Formula, Symmetry, Functional, Result
Zn2Ru4TiGe, P4/mmm, HSEsol, volume of the conventional unit cell (Z = 1) 105.5 Å³
marcasite-type OsP2, Pnnm, PET-OMat-S (machine-learned potential), volume of the conventional unit cell (6 atoms) 89.72 Å³
CdPt4, R-3m, OFR2, "volume of the conventional unit cell (hexagonal axes, Z = 3) 235.6 Å³"
Ni2CoB3, Cmcm, MACE-MPA-0 (machine-learned potential), volume of the conventional unit cell 189.5 Å³; number of atoms in the cell 24; volume per atom 7.897 Å³